When a neutral missing sulfur atom in RbAg$_2$PS$_2$Se$_2$ in C2 (32-atom cell) is calculated with DD-r2SCANH, the computed width of the largest electronic gap close to E$_F$ is 2.375 eV and the computed highest occupied to lowest unoccupied eigenvalue gap is 2.375 eV.
We ran DFT-r2SCAN on hcp In and found that its D$_{calc}$ is 7.21 g/cc. As measured, In (I4/mmm) has a density of 7.362 g/cm³ (293 K).
When HfGa$_2$Al$_8$ in Immm is calculated with DFT-r2SCAN (remark: metallic, and in good metals electrons carry most of the heat), the B/G is 2.27, the v$_l$ is 5.51 km s⁻¹, the transverse elastic wave velocity v$_t$ is 2.90 km s⁻¹, the mean acoustic wave velocity is 3.24 km s⁻¹, the Debye temperature is 372 K and the lower limit of lattice thermal conductivity is 0.94 W/m·K.
We ran DFT-r2SCAN on MgAg$_2$Au in P4/mmm and found that its Fermi-level density of states is 0.27 per eV per atom.
We ran AM05 on BaMn$_2$As$_2$O in P4/mmm and found that its net spin moment is 0.00 μ_B/atom.
When amorphous Sb40Ge29Te31 is calculated with r2SCAN with HSE06's shift (remark: a learned potential made the glass), the refractive index n at λ = 1550 nm is 5.551.
When Be$_3$CdSeTe$_3$ in R3m is calculated with DFT-r2SCAN, the volume per atom is 24.1 Å³/atom.
When La$_2$Pd$_6$As$_3$ in P$\bar{6}$2m is calculated with DFT-r2SCAN, the interband part of Im ε(ω) at a photon energy of 0.5 eV is 71, the interband part of Im ε(ω) at a photon energy of 0.75 eV is 34, the interband part of Im ε(ω) at a photon energy of 1 eV is 28, the interband part of Im ε(ω) at a photon energy of 1.25 eV is 31, the interband part of Im ε(ω) at a photon energy of 1.5 eV is 22 and the interband part of Im ε(ω) at a photon energy of 2 eV is 20.